B3LYP predicts that CrBr3 (space group R-3) (remark: it relaxed far from the starting structure) has a unit cell volume (hexagonal axes) of 1144 Å³ and a number of formula units Z of 6.
r2SCAN gives Au4BaNa (space group P6/mmm) a unit cell volume of 146.9 Å³ and a number of atoms in the cell of 6.
r2SCAN predicts that ZnPt4La (space group Cmmm) has a unit cell volume of 219.5 Å³ and a number of atoms in the cell of 12.
LDA predicts that GaAl2B2As5 (space group R3m) has a unit cell volume (hexagonal axes, 30 atoms) of 559.5 Å³ and a volume per atom of 18.65 Å³.
r2SCAN predicts that orthorhombic TiY2O5 (space group Pnma) has a unit cell volume of 428.5 Å³ and a number of formula units Z of 4.
revTPSS predicts that Al4GaPdSc (space group P4/mmm) has a unit cell volume of 118.1 Å³ and a number of atoms in the cell of 7.
PBEsol gives Sn3Cu (space group C2/m) a unit cell volume (Z = 2) of 181.5 Å³.
r2SCAN predicts that V2Bi24O41 (space group P222) has a unit cell volume of 1088 Å³, a number of formula units Z of 1 and a volume per atom of 16.24 Å³.